Calculated properties

With DFT-r2SCAN, we obtain for La2B4O9 (P-1, no. 2) a CV at 50 K of 26 J/(mol K), a CV at 100 K of 76 J/(mol K), a CV at 200 K of 158 J/(mol K), a CV at 298 K of 218 J/(mol K), a CV at 600 K of 312 J/(mol K) and a CV at 1000 K of 348 J/(mol K).

Calculations on Y2Ru2Si2C (C2/m, no. 12) with DFT-r2SCAN yield a hull distance of 0.0 meV per atom, a crystal binding energy relative to isolated atoms of 6.25 eV/atom, a DOS at the Fermi level of 0.42 per eV per atom, a bare electronic specific heat coefficient γ of 6.86 mJ/(mol K²) and a ρ_calc of 6.34 g/cm³.

Calculations on CuAl2CrTi2S8 (Cm, no. 8) with DFT-r2SCAN yield a CV at 50 K of 45 J/(mol K), a CV at 100 K of 144 J/(mol K), a CV at 200 K of 263 J/(mol K), a CV at 298 K of 305 J/(mol K), a CV at 600 K of 337 J/(mol K) and a CV at 1000 K of 344 J/(mol K).

Calculations on TeSeF (P-1) with r2SCAN+rVV10 yield a hull distance of 126 meV per atom, a crystal binding energy relative to isolated atoms of 2.86 eV/atom, a DOS at the Fermi level of 0.04 per eV per atom, a bare electronic specific heat coefficient γ of 0.27 mJ/(mol K²), a ρ_calc of 5.62 g/cm³ and a spin-orbit-corrected formation energy per atom of -0.823 eV/atom.

Calculations on Ru2Co3(100) (C2/m, no. 12) (film thickness 3.6 Å) with PBEsol+DMFT yield a Sommerfeld constant of 170.95 mJ/(mol K²).

With DFT-r2SCAN, we obtain for marcasite iron disulfide (FeS2) (Pnnm, no. 58) (pressurized to 4 GPa) a lowest optical-branch frequency at the BZ center (negative for an imaginary mode) of 216.3 1/cm, an average linear thermal expansion coefficient at 300 K of 6.800 ×10⁻⁶ K⁻¹, a Grüneisen coefficient at a temperature of 300 K of 1.418, a heat capacity Cp at 300 K of 60.48 J/(mol K) and a S(298.15 K) of 49.59 J/(mol K). Experimentally, FeS2 (Pa-3) at ambient pressure has a Grüneisen parameter of 1.47 (298 K, from measured expansion, compressibility, heat capacity). Experimentally, FeS2 (marcasite, Pnnm) at ambient pressure has a heat capacity of 62 J/(mol K) and a standard entropy of 53.87 J/(mol K) (298 K). Experimentally, FeS2 (pyrite, Pa-3) at ambient pressure has a linear thermal expansion coefficient of 9.1 10⁻⁶/K (313 K).

With DFT-r2SCAN, we obtain for MgZn6Ga2 (Immm, no. 71) a hull distance of 101 meV per atom, a crystal binding energy relative to isolated atoms of 1.76 eV/atom, a DOS at the Fermi level of 0.30 per eV per atom, a bare electronic specific heat coefficient γ of 6.30 mJ/(mol K²) and a ρ_calc of 6.33 g/cm³.

Calculations on rock-salt magnesium telluride (MgTe) (element: Te) with PBEsol, harmonic, at constant volume yield a PBEsol harmonic phonon heat capacity CV at 298 K of 48.0 J/(mol K).